Computed values

## monoclinic CrTi₂NbN₄ in Cm, uud state
HSE06 results
net magnetic moment: 0.11 μB/atom

## V2GaN in P63/mmc
r²SCAN+DMFT at 600 K with a fixed double counting, paramagnetic results
paramagnet's gap by DMFT: 0.0 eV
mass enhancement by DMFT: 1.32

## orthorhombic AlTaPt₂ in Pmm2
r²SCAN results
density of states within about 0.2 eV of the Fermi level: 0.382 states/eV per atom
mean Fermi velocity: 5.323 10⁵ m/s
Drude plasma energy (mean over directions): 4.551 eV
resistivity times mean free path, ρλ (mean over directions): 14.91 10⁻¹⁶ Ω m²

## orthorhombic BiScO₄ in Cmmm
r²SCAN results
distance to the next valence band: 0.51 eV